## intermetallic Ca2CoGa6 [P-3m1, #164]
DFT-r2SCAN results
plasma frequency: 3.44 eV
r.m.s. Fermi speed: 4.58 ×10⁵ m/s
bulk resistivity × electron mean free path: 20.5 ×10⁻¹⁶ Ω m²
lowest plasma frequency ωp: 3.35 eV
largest principal value of ωp: 3.49 eV
resistivity × MFP along the best axis: 19.4 ×10⁻¹⁶ Ω m²

## NaMg2AlSeS3 [Cm, #8], +1% biaxial strain in the (010) plane
DFT-r2SCAN results
electron effective mass m*: 0.29 m₀

## K2Na3TlCl6 (potassium sodium thallium chloride) [C2/m, #12]
r²SCAN with spin–orbit coupling results
spin-splitting energy ΔE (VB): 0.00 meV
coefficient α of the SOC-induced valence-band spin splitting: 0.00 eV Å
spin splitting ΔCB: 0.00 meV
k-linear conduction-band spin-splitting coefficient: 0.00 eV Å

## Y4RhSe2S [P2/m, #10]
DFT-r2SCAN results
G: 39.7 GPa
Young's modulus: 101 GPa
lateral contraction ratio ν: 0.27
ρ: 5.72 g/cc
bulk modulus B: 74.8 GPa
universal elastic anisotropy (AU): 0.48

## Rb3ErTm2Te6 [C2/m]
r²SCAN+rVV10 results
remark: 4f levels left out
calculated direct band gap: 2.29 eV

## C9H6CrO3 [P21/m, #11], Cr monovacancy
r²SCAN+rVV10 with HSE06 band edges results
N_unpaired (q = 0): 0.00
N_unpaired (q = -1): 1
N_unpaired (q = -2): 0.00

## CaBi2ZrO6 (calcium bismuth zirconium oxide) [R3, #146], at 1.5 GPa
DFT-PBEsol results
lowest Γ-point phonon frequency excluding acoustic modes (imaginary reported as negative): 81.00 1/cm
mean high-frequency relative permittivity: 5.788
isotropically averaged refractive index n(λ → ∞): 2.406
birefringence (ne − no): -0.083

## intermetallic BaLaAu2 [P4/mmm, #123]
DFT-r2SCAN results
calculated SOC-corrected band gap: 0.00 eV